Computed values

compound; space group; system; theory; remark; energy of formation [eV]
ordered TiRhNiGa0.5Al0.5; P-4m2, tetragonal; Va_Ga⁰ center, 32-atom simulation cell, with respect to the elemental phases; HSE06; doubtful: it includes the strain energy of another functional's geometry; 2.66
Ba2OsHO6; Cm, monoclinic; Va_O⁰ center (site 5 of 5), 30-atom simulation cell, with respect to the elemental phases; r2SCAN+rVV10; not the ground state; 2.36
barium cuprate; P3_121, trigonal; Va_O⁰ center, 36-atom simulation cell, with respect to the elemental phases; GGA-PBEsol; -; 1.92
PdAgO2; P2/m, monoclinic; Va_Pd⁰ center (4-fold site), 24-atom simulation cell, with respect to the elemental phases; PET-MAD-S 1.6 (machine-learned potential); -; 2.79
Pd2Si; Pnma; neutral Pd vacancy, site 4c at 0.14 0.25 0.57, Pd-rich; r²SCAN; -; 1.66
AgCu2VSe4; P-42m; neutral Ag-on-V antisite, 32-atom cell, from the pure elements; r²SCAN; -; 4.91
MgLa2CoC; P4/mmm, tetragonal; C_i⁰ center, 30-atom simulation cell, with respect to the elemental phases; PET-OMat-S (machine-learned potential); -; -0.32
Ca3Pd2As4; C2/m, monoclinic; Ca_Pd⁰ center, 36-atom simulation cell, with respect to the elemental phases; LDA; doubtful: it includes the strain energy of another functional's geometry; 0.22
Ga2SbBi; P-4m2; neutral Sb-on-Bi antisite, 32-atom cell, from the pure elements; PET-OMat-S+D3(BJ) (machine-learned potential); -; -0.39
UNi2P2; I4/mmm, tetragonal; Ni_P⁰ center, 25-atom simulation cell, with respect to the elemental phases; PET-OMat-S (machine-learned potential); -; 1.29
ScNi6P4; P-6m2, hexagonal; H_i⁰ center, 33-atom simulation cell, with respect to the elemental phases; LDA; doubtful: it includes the strain energy of another functional's geometry; 0.73
Ca3CdZnAs2S2; R-3m, rhombohedral; Va_S⁰ center, μ_S at the S-rich limit; r2SCAN+rVV10; -; 5.38
ordered Hf0.75Zr0.25C; Pm-3m, cubic; Va_Zr⁰ center, 32-atom simulation cell, with respect to the elemental phases; PET-MAD-S 1.6 (machine-learned potential); doubtful: the cell's symmetry or starting geometry may have kept it from a lower structure; 8.99
PbTi2O5; Pmmn, orthorhombic; Va_O⁰ center (2-fold site), 32-atom simulation cell, with respect to the elemental phases; GGA-PBEsol; -; 5.43
KCu2TaSe4; Pm, monoclinic; Va_K⁰ center, 32-atom simulation cell, with respect to the elemental phases; r2SCAN+rVV10; -; 3.40
Hf2Pt3Se5Te5; P1; neutral Li interstitial, 30-atom cell, from the pure elements; r2SCAN+D3(BJ); -; -1.20